Simulation summary

Mn$_5$Co$_2$O$_8$ [P2$_1$], temperature: 300 | r²SCAN+U | four-phonon contribution to the total scattering rate of heat-carrying phonons at room temperature (BTE, r2SCAN+U) 12.1 % | phonon mean free path at 50% cumulative lattice thermal conductivity at room temperature (BTE, r2SCAN+U) 15.8 nm